[r2SCAN+rVV10] monoclinic divanadium pentoxide (#12): volumetric mass density = 3.50 g/cm3, E_coh = 5.94 eV/atom [experiment: V2O5 (Pmmn): cohesive energy 5.68 eV per atom (atomization enthalpy at 298 K, from measured heats, thermochemical cycle); V2O5 (rhombic, Pmmn): density 3.357 g/cm³ (291 K)]
[DD-r2SCANH] triclinic boron orthophosphate (#1): calculated band gap Eg = 11.87 eV
[r2SCAN linear response, mean field] monoclinic KNaCoO3 (#4), transition: Néel: mean-field T_N from linear-response exchange constants = 1087 K
[PET-OMat-S (machine-learned potential)] ZnO (F-43m): lattice thermal conductivity (κxx + κyy + κzz)/3 at 300 K = 51.49 W m⁻¹ K⁻¹, κl,avg (300 K, no isotope scattering) = 56.70 W m⁻¹ K⁻¹ [experiment: ZnO (hexagonal, P63mc): thermal conductivity 54 W/(m K) (300 K, mean over crystal axes)]
[the Bethe-Salpeter equation (on r2SCAN's bands)] KNa4Cl5 (R-3m): BSE binding energy of the lowest singlet exciton = 0.978 eV, energy offset ΔE of the lowest optically bright exciton from the lowest singlet state = 0.000 meV, splitting between the lowest singlet and the first non-dark singlet = 0.000 meV, total oscillator strength of the lowest bright exciton = 3.81 per nm³, first bright exciton's oscillator strength in its most strongly absorbed polarisation = 11.4 per nm³, E(S1) − E(T1) = 137.0 meV
[PBE] trigonal BeZnO2 (#156): calculated widest band gap in the vicinity of the Fermi level = 2.182 eV, calculated gap between the highest occupied and lowest unoccupied levels = 2.182 eV
[r2SCAN with independent particles and G0W0's gap, where absorption reaches 1 per μm] ScSBr (Pmmn), gap: G0W0, wavelength: 589, thickness: 500 (remark: by direct transitions alone, 0.20 eV above the indirect gap): optical absorption edge taken at α = 1 μm⁻¹ = 4.10 eV
[PBEsol] rock-salt CaS (Fm-3m): isotropic aggregate VP = 6.633 km/s, polycrystalline transverse sound velocity = 3.963 km/s, elastic Debye temperature θD = 463.8 K
[r2SCAN] cubic NaPd7H2 (#225) (remark: the magnetic order is undecided): maximum local magnetic moment = 0.13 Bohr magnetons, magnetization = 0.06 T, Fermi-level spin polarization magnitude = 29 %, energetic preference for ferromagnetism over the lowest-lying alternative ordering = 0.0 meV per magnetic atom
[PBEsol] rhombohedral BaCaF2Cl2 (#160): effective mass of electrons = 0.48 m_0
[r2SCAN] Lu2U3O10 (C2/m): maximum local magnetic moment = 1.20 Bohr magnetons, magnetization = 0.25 T, Fermi-level spin polarization magnitude = 100 %, energetic preference for ferromagnetism over the lowest-lying alternative ordering = 5 meV per magnetic atom
[r2SCAN] cubic HfZrFe4 (#216): volumetric mass density = 9.29 g/cm3, energy above the convex hull of competing phases = 3 meV atom⁻¹, E_coh = 5.34 eV/atom, DOS(EF) = 0.55 per eV per atom
[r2SCAN+rVV10] trigonal lanthanum diiodide (#164): volumetric mass density = 5.45 g/cm3, energy above the convex hull of competing phases = 72 meV atom⁻¹, E_coh = 3.96 eV/atom, DOS(EF) = 0.71 per eV per atom
[r2SCAN+rVV10] monoclinic Tl2Cd3Te4 (#15): bulk modulus K = 26 GPa
[PBE] LaSeCl (P-62m): volume = 25.5 A^3/atom
[r2SCAN] orthorhombic Sr2ZnSi3 (#69): volumetric mass density = 3.89 g/cm3, E_coh = 3.68 eV/atom, DOS(EF) = 0.39 per eV per atom